With DFT-r2SCAN, we obtain for InGaPAs [Pmm2] a cell volume V of 96.69 Å³ and a number of formula units Z of 1. Calculations on PdNiSi2 [P21/m] with DFT-PBEsol yield a cell volume V of 105.7 Å³ and a number of formula units Z of 2. With r²SCAN+D4, we obtain for CdHg2S2Se [R3m] a cell volume V (hexagonal axes, 18 atoms) of 481.8 Å³ and a volume per atom of 26.76 Å³. Calculations on YMgRhIn3 [Pmma] with DFT-r2SCAN yield a cell volume V of 259.8 Å³ and a number of formula units Z of 2.